Simulation summary

compound, symmetry, functional, volume of the conventional unit cell (Z = 1) [Å³]
Cu4InSn2Bi, "Pmm2, orthorhombic", DFT-PBEsol, 150.8